First-principles data

| formula | symmetry | case | method | remark | result |
|---|---|---|---|---|---|
| Cs2TlAcCl6 | P21/c | - | r²SCAN+rVV10 | - | energy of formation -2.32 eV per atom |
| ZnSi4C4 | P-3m1 | carriers: holes | HSE06 with spin-orbit coupling where it matters, averaged at 300 K, over all directions | - | mean hole mass in HSE06 0.42 mₑ |
| Ca2CeMoO6 | P21/c | - | r²SCAN+U | - | electron density of states mass 5.6 m_e; effective density of conduction states at 300 K 3.3e+20 per cm³; distance to the next conduction band of its spin 0.00 eV; distance to the conduction bottom of the other spin 0.17 eV; hole mass 2.5 m_e; hole density of states mass 3.1 m_e |
| KRbTl2O2 | Cm | - | HSE06 | - | calculated band gap 1.92 eV |
| MgInGaTe4 | I-4 | electrons | HSE06 + SOC | - | highest power factor over relaxation time (300 K) 11 ×10¹⁰ W/(m K² s); highest power factor over relaxation time (600 K) 37 ×10¹⁰ W/(m K² s); highest power factor over relaxation time (900 K) 64 ×10¹⁰ W/(m K² s) |
| Mo$_3$Te$_4$(10$\bar{1}$1) (R$\bar{3}$) deposited on potassium chloride (100) (Fm$\bar{3}$m) | - | - | r²SCAN+rVV10 | this method failed a lab check: work of separation | work of separation 0.267 J/m² |
| Ca$_2$Mg$_3$Ga$_2$ | C2/m | - | r²SCAN | - | states at the Fermi level per eV per atom of its element (Ca 3d) 0.48; states at the Fermi level per eV per atom of its element (Ga 4s) 0.040; states at the Fermi level per eV per atom of its element (Ga 4p) 0.52 |
| CdAsP | I2$_1$2$_1$2$_1$ | oxygen atom occupying a phosphorus lattice site (O$_{P}$) | r²SCAN with HSE06 band edges | further charges may be stable | transition level above valence band (+1/-1) 1.07 eV; transition level below conduction band (+1/-1) 0.08 eV |
| MnRhSn | P6$_3$/mmc | - | r²SCAN | - | states at Fermi level with spin-orbit coupling 0.37 per eV per atom |
| FeSi$_2$O$_6$ | C2/c | - | r²SCAN+U+rVV10 | - | hole mass (along a) 3.7 m_e; hole mass (along b) 7.6 m_e |
| Cs$_2$NaLuBi$_2$ | Ibam | - | r²SCAN shifted to the HSE06 gap + SOC | - | refractive index at long wavelengths 2.67; electronic permittivity 7.12; refractive index at 589 nm 3.60; birefringence at long wavelengths 0.175; birefringence at 589 nm 0.486; onset of direct absorption at 1 per μm 1.68 eV |
| YFeScCrN$_4$ | Cmmm | - | r²SCAN | - | density 5.73 g/cm³; energy above competing phases 52 meV/atom; states at Fermi level 0.07 per eV per atom |
| Ca$_2$Mn$_2$N$_3$ | C2/m | - | r²SCAN | - | log moment slope with log volume 0.81; hydrostatic bulk modulus 108 GPa |
| brannerite-type cadmium metavanadate | - | indium atom occupying a cadmium lattice site (In$_{Cd}$) | r²SCAN with HSE06 band edges | further charges may be stable | unpaired electrons (charge +1) 0.00; unpaired electrons (charge 0) 1 |
| ReB2-type ruthenium diboride | - | - | r²SCAN | - | quadrupole coupling size (B) 0.504 MHz; highest NQR line (B) 0.252 MHz |
| W$_7$Ge | I4/mmm | - | PET-OMat-S (machine-learned potential) | without LO-TO splitting | top optical phonon 198 cm⁻¹ |